First-principles data

formula & symmetry & case & functional & remark & result & expt. \\
\hline
WMo2 & Cmmm & - & r2SCAN & - & E above hull 2 meV atom⁻¹; E_coh 6.41 eV/atom; DOS at EF 0.49 per eV per atom; band-structure Sommerfeld coefficient γ_band 3.48 mJ/(mol K²); volumetric mass density 13.23 g/cm3; energy of formation including the spin-orbit interaction 0.002 eV/atom & - \\
Ni5Pt2 & C2/c & - & r2SCAN & - & E above hull 54 meV atom⁻¹; E_coh 4.99 eV/atom; DOS at EF 1.03 per eV per atom; band-structure Sommerfeld coefficient γ_band 16.94 mJ/(mol K²); volumetric mass density 13.37 g/cm3; energy of formation including the spin-orbit interaction -0.038 eV/atom & - \\
Co3InSn2 & P4mm & - & PBEsol+DMFT & - & Sommerfeld constant 115.62 mJ/(mol K²) & - \\
CuNi2Pt & P4/mmm & - & PBEsol+DMFT & - & Sommerfeld constant 29.712 mJ/(mol K²) & - \\
Ir4La2P3Ti & P-4m2 & - & r2SCAN & - & E above hull 113 meV atom⁻¹; E_coh 6.22 eV/atom; DOS at EF 0.49 per eV per atom; band-structure Sommerfeld coefficient γ_band 11.5 mJ/(mol K²); volumetric mass density 11.35 g/cm3; energy of formation including the spin-orbit interaction -1.085 eV/atom & - \\
Rb2Tl2Te2Se & C2/m & - & r²SCAN+rVV10 & - & E above hull 50 meV atom⁻¹; E_coh 2.74 eV/atom; DOS at EF 0.03 per eV per atom; band-structure Sommerfeld coefficient γ_band 0.56 mJ/(mol K²); volumetric mass density 5.43 g/cm3; energy of formation including the spin-orbit interaction -0.719 eV/atom & - \\
Li2CdSiS4 & Pmn21 & - & r2SCAN & - & phonon entropy at 50 K 22.4 J/(mol K); phonon entropy at 100 K 63.2 J/(mol K); phonon entropy at 200 K 141.6 J/(mol K); phonon entropy at 298 K 204.8 J/(mol K); phonon entropy at 600 K 332.0 J/(mol K); phonon entropy at 1000 K 431.2 J/(mol K) & - \\
Pt2Te3 & R-3m & - & r²SCAN+rVV10 & - & phonon entropy at 50 K 26.5 J/(mol K); phonon entropy at 100 K 77.5 J/(mol K); phonon entropy at 200 K 151.5 J/(mol K); phonon entropy at 298 K 199.0 J/(mol K); phonon entropy at 600 K 284.5 J/(mol K); phonon entropy at 1000 K 348.0 J/(mol K) & - \\
BaNi6B4 & P-3m1 & - & r2SCAN & - & E above hull 59 meV atom⁻¹; E_coh 5.25 eV/atom; DOS at EF 0.51 per eV per atom; band-structure Sommerfeld coefficient γ_band 13.3 mJ/(mol K²); volumetric mass density 6.53 g/cm3 & - \\
half-Heusler NbRhSn & - & - & PET-OMAD-S (machine-learned potential) & - & minimum optical phonon frequency ω_min at the Γ point (imaginary modes negative) 191.0 cm⁻¹; average linear thermal expansion coefficient at 300 K 8.110 ppm/K; Grüneisen constant γ at 300 K 1.912; Cp at 300 K 71.22 J/(mol K); absolute entropy at 298.15 K 94.98 J/(mol K) & - \\
BiMg2InO6 & R3 & - & r2SCAN & - & constant-volume heat capacity at 50 K 22 J/(mol K); constant-volume heat capacity at 100 K 67 J/(mol K); constant-volume heat capacity at 200 K 149 J/(mol K); constant-volume heat capacity at 298 K 192 J/(mol K); constant-volume heat capacity at 600 K 232 J/(mol K); constant-volume heat capacity at 1000 K 243 J/(mol K) & - \\
amorphous C86B8H6 at 3.199 g/cm³ & - & - & r²SCAN+rVV10 & a learned potential made the glass; the glass is under strong stress & vibrational entropy at 300 K 0.410 k_B per atom; E_ZPE 182 meV atom⁻¹ & - \\
Heusler GeNi2Zn & - & - & r2SCAN & - & phonon entropy at 50 K 15.6 J/(mol K); phonon entropy at 100 K 49.6 J/(mol K); phonon entropy at 200 K 104.4 J/(mol K); phonon entropy at 298 K 141.2 J/(mol K); phonon entropy at 600 K 209.2 J/(mol K); phonon entropy at 1000 K 259.6 J/(mol K) & - \\
HgMgO2 & R-3m & - & r2SCAN & - & absolute entropy at 298.15 K 90.52 J/(mol K) & - \\
tantalum diarsenide (TaAs2) & C2/m & - & r2SCAN & - & minimum optical phonon frequency ω_min at the Γ point (imaginary modes negative) 129.1 cm⁻¹; average linear thermal expansion coefficient at 300 K 6.712 ppm/K; Grüneisen constant γ at 300 K 1.342; Cp at 300 K 70.56 J/(mol K); absolute entropy at 298.15 K 91.35 J/(mol K) & - \\
TiTe2 & R-3m & sheet, 1 layer & PBEsol+DMFT & - & Sommerfeld constant 4.539 mJ/(mol K²) & - \\
O8Sr6Ti & Fm-3m & - & r2SCAN & - & phonon entropy at 50 K 26 J/(mol K); phonon entropy at 100 K 98 J/(mol K); phonon entropy at 200 K 249 J/(mol K); phonon entropy at 298 K 369 J/(mol K); phonon entropy at 600 K 609 J/(mol K); phonon entropy at 1000 K 795 J/(mol K) & - \\
SeTeTi & P6_3mc & - & PBEsol+DMFT & - & Sommerfeld constant 4.284 mJ/(mol K²) & - \\
BiCLaNi2 & Cmcm & - & PBEsol+DMFT & - & Sommerfeld constant 8.665 mJ/(mol K²) & - \\
InLu13Ni6 & R-3m & - & r2SCAN & - & E above hull 9 meV atom⁻¹; E_coh 4.69 eV/atom; DOS at EF 0.93 per eV per atom; band-structure Sommerfeld coefficient γ_band 44.0 mJ/(mol K²); volumetric mass density 10.35 g/cm3 & - \\
BCaNiRh2 & P4/mmm & - & r2SCAN & - & E above hull 89 meV atom⁻¹; E_coh 5.19 eV/atom; DOS at EF 0.52 per eV per atom; band-structure Sommerfeld coefficient γ_band 6.10 mJ/(mol K²); volumetric mass density 7.57 g/cm3 & - \\
IrLa2MgSr & P4/mmm & - & r2SCAN & - & E above hull 90 meV atom⁻¹; E_coh 4.05 eV/atom; DOS at EF 0.52 per eV per atom; band-structure Sommerfeld coefficient γ_band 6.15 mJ/(mol K²); volumetric mass density 5.66 g/cm3; energy of formation including the spin-orbit interaction -0.338 eV/atom & - \\
Ta2WZn & P4/mmm & - & r2SCAN & - & E above hull 78 meV atom⁻¹; E_coh 6.39 eV/atom; DOS at EF 0.29 per eV per atom; band-structure Sommerfeld coefficient γ_band 2.72 mJ/(mol K²); volumetric mass density 15.49 g/cm3; energy of formation including the spin-orbit interaction -0.046 eV/atom & - \\
AgCa2Ir & P4/mmm & - & r2SCAN & - & E above hull 97 meV atom⁻¹; E_coh 3.83 eV/atom; DOS at EF 0.27 per eV per atom; band-structure Sommerfeld coefficient γ_band 2.56 mJ/(mol K²); volumetric mass density 7.17 g/cm3; energy of formation including the spin-orbit interaction -0.265 eV/atom & - \\
non-crystalline Fe74Ta10Si16 & - & - & r2SCAN & a learned potential made the glass & vibrational entropy at 300 K 3.50 k_B per atom; E_ZPE 39.0 meV atom⁻¹ & - \\
BaAu & Fm-3m & - & r2SCAN & - & E above hull 31 meV atom⁻¹; E_coh 3.49 eV/atom; DOS at EF 0.64 per eV per atom; band-structure Sommerfeld coefficient γ_band 3.00 mJ/(mol K²); volumetric mass density 7.54 g/cm3; energy of formation including the spin-orbit interaction -0.736 eV/atom & - \\
AuS2V & R-3m & - & r2SCAN & - & E above hull 19 meV atom⁻¹; E_coh 4.32 eV/atom; DOS at EF 0.15 per eV per atom; band-structure Sommerfeld coefficient γ_band 1.44 mJ/(mol K²); volumetric mass density 6.84 g/cm3; energy of formation including the spin-orbit interaction -0.807 eV/atom & - \\
Ag2BaSSe3Sn & P1 & - & r²SCAN+rVV10 & - & constant-volume heat capacity at 50 K 98.4 J/(mol K); constant-volume heat capacity at 100 K 150.4 J/(mol K); constant-volume heat capacity at 200 K 183.2 J/(mol K); constant-volume heat capacity at 298 K 191.2 J/(mol K); constant-volume heat capacity at 600 K 197.6 J/(mol K); constant-volume heat capacity at 1000 K 198.4 J/(mol K) & - \\
tellurium(VI) oxide (TeO3) & Pnna & - & r2SCAN & - & phonon entropy at 50 K 4.4 J/(mol K); phonon entropy at 100 K 15.2 J/(mol K); phonon entropy at 200 K 41.6 J/(mol K); phonon entropy at 298 K 66.0 J/(mol K); phonon entropy at 600 K 122.8 J/(mol K); phonon entropy at 1000 K 170.8 J/(mol K) & TeO3 (R-3c): standard entropy = 63.48 J/(mol K) (298 K) \\
AcCuGa6 & P4/mmm & - & r2SCAN & - & E above hull 0.0 meV atom⁻¹; E_coh 3.47 eV/atom; DOS at EF 0.20 per eV per atom; band-structure Sommerfeld coefficient γ_band 3.76 mJ/(mol K²); volumetric mass density 7.66 g/cm3; energy of formation including the spin-orbit interaction -0.410 eV/atom & - \\
CuInY & P-62m & - & r2SCAN & - & phonon entropy at 50 K 13.8 J/(mol K); phonon entropy at 100 K 44.7 J/(mol K); phonon entropy at 200 K 89.1 J/(mol K); phonon entropy at 298 K 117.6 J/(mol K); phonon entropy at 600 K 169.2 J/(mol K); phonon entropy at 1000 K 207.0 J/(mol K) & - \\
MgNi5P2 & Immm & - & PBEsol+DMFT & - & Sommerfeld constant 15.520 mJ/(mol K²) & - \\